DFT-PBEsol predicts that Ba2CuO2F (No. 166) has a volume of the unit cell (hexagonal axes, Z = 3) of 379.0 Å³.
DFT-PBEsol predicts that Nb32Ge15B (Cm) has a conventional cell volume of 1590 Å³ and a number of atoms in the cell of 96.
DFT-r2SCAN predicts that Zr3TiC2N2 (No. 166) has a unit-cell volume (hexagonal axes) of 285.1 Å³, a number of formula units Z of 3 and a volume per atom of 11.88 Å³.
DFT-HSE06 gives WIr5 (Cmmm) a cell volume V (Z = 2) of 170.8 Å³.
DFT-PBEsol predicts that MnPb2 (No. 140) has a cell volume V of 272.2 Å³ and a number of atoms in the cell of 12.
DFT-PBEsol predicts that Sn2GeSi7 (R3m) has a unit cell volume (hexagonal axes, 30 atoms) of 686.0 Å³.
DFT-r2SCAN predicts that Zn4Ga3B3O13 (No. 218) has a conventional cell volume of 504.2 Å³ and a number of formula units Z of 2.
MACE-MPA-0 (machine-learned potential) gives Ag3BrI2 (No. 164) a volume of the conventional unit cell of 166.9 Å³ and a number of atoms in the cell of 6.
DFT-HSE06 gives AuAlS2 (No. 166) a conventional cell volume (hexagonal axes, 12 atoms) of 233.4 Å³.
PET-MAD-S 1.6 (machine-learned potential) predicts that RuCuAl4 (No. 97) has a volume of the unit cell of 194.8 Å³ and a number of formula units Z of 2.
DFT-PBEsol predicts that Al5P2Sb3 (No. 44) has a unit-cell volume of 505.8 Å³ and a number of formula units Z of 2.
PET-OMat-S (machine-learned potential) predicts that Hf2ZrGe2O10 (No. 160) has a cell volume V (hexagonal axes) of 467.3 Å³ and a number of formula units Z of 3.
rVV10 predicts that In2Br5Cl (P1) has a volume of the unit cell (8 atoms) of 247.2 Å³.
DFT-r2SCAN predicts that Ba2InSnAs (No. 11) has a conventional cell volume (Z = 2) of 354.1 Å³.
GFN1-xTB (tight binding) predicts that AlB5P6 (No. 8) has a cell volume V (Z = 2) of 323.2 Å³.
PET-OMAD-S (machine-learned potential) predicts that Cu3Se2 (No. 99) has a volume of the unit cell of 80.49 Å³, a number of atoms in the cell of 5 and a volume per atom of 16.10 Å³.
DFT-r2SCAN gives cotunnite (lead(II) chloride) a unit-cell volume (Z = 4) of 319.3 Å³.
DFT-PBEsol gives Zr6GaN (No. 148) a unit cell volume (hexagonal axes, Z = 3) of 460.0 Å³.
WC gives monoclinic silver carbonate a conventional cell volume (Z = 2) of 145.2 Å³ and a volume per atom of 12.10 Å³.
rev-vdW-DF2 gives TaSn2S3Se3 (No. 8) a cell volume V of 431.0 Å³, a number of formula units Z of 2 and a volume per atom of 23.94 Å³.
DFT-r2SCAN gives Ba2MgCd3Ge4 (C222) a unit cell volume (20 atoms) of 498.6 Å³.
DFT-PBE gives SrSO4 (strontium sulfate) (No. 141) a unit cell volume of 350.2 Å³ and a number of formula units Z of 4.
r2SCAN+U+rVV10 gives CrVO2Cl2 (No. 25) a unit-cell volume of 96.54 Å³, a number of formula units Z of 1 and a volume per atom of 16.09 Å³.
DFT-PBEsol gives La2SnSe4 (No. 12) a unit cell volume (Z = 2) of 441.0 Å³.
r2SCAN+SOC gives SrRh2 (Fd-3m) a volume of the unit cell (Z = 8) of 455.3 Å³ and a volume per atom of 18.97 Å³.
DFT-r2SCAN predicts that UAl3C3 (P63/mmc) has a unit cell volume (14 atoms) of 175.3 Å³ and a volume per atom of 12.52 Å³.
LAK gives Pd2AuIn (No. 225) a unit cell volume (16 atoms) of 290.5 Å³ and a volume per atom of 18.16 Å³.
DFT-PBE predicts that wurtzite beryllium telluride (No. 186) has a conventional cell volume (Z = 2) of 90.81 Å³ and a volume per atom of 22.70 Å³.
BEEF-vdW predicts that Ti4PdPt3Ge4 (No. 215) has a conventional cell volume of 216.2 Å³ and a number of formula units Z of 1.
PET-OMat-S (machine-learned potential) predicts that elpasolite Cs2KScCl6 has a unit cell volume of 1357 Å³ and a number of atoms in the cell of 40.
r2SCAN+D3(BJ)-ATM gives SbTeO (No. 139) a unit cell volume of 262.7 Å³ and a number of atoms in the cell of 12.
PET-OMAD-S (machine-learned potential) predicts that HfTa2WSi2 (No. 42) has a unit cell volume (24 atoms) of 381.7 Å³.